formula	symmetry	case	method	remark	lattice thermal conductivity within one 100 nm grain (a) [W/(m K)]	lattice thermal conductivity within one 100 nm grain (b) [W/(m K)]	lattice thermal conductivity within one 100 nm grain (c) [W/(m K)]
Sr3UZr2N6	C2/m, No. 12	300 K	DFT-r2SCAN	metallic, and in good metals electrons carry most of the heat; the lattice part leaves out scattering by electrons, so may be too high	5.0	4.8	4.6